DFT results

SnCaO3 (space group I4/mcm, tetragonal), 119Sn Mössbauer parameters
functional: r2SCAN
tin isomer shift referenced to SnO2 or CaSnO3: -0.01 mm/s
tin quadrupole splitting Δ: -0.06 mm/s
Sn-site V_zz: 0.72 ×10²¹ V/m²
asymmetry parameter of the electric field gradient at Sn: 0.00

Sn12Pd4Ca (space group Im-3, cubic), 119Sn Mössbauer parameters
functional: r2SCAN
tin isomer shift referenced to SnO2 or CaSnO3: 2.27 mm/s
tin quadrupole splitting Δ: 0.75 mm/s
Sn-site V_zz: 7.93 ×10²¹ V/m²
asymmetry parameter of the electric field gradient at Sn: 0.98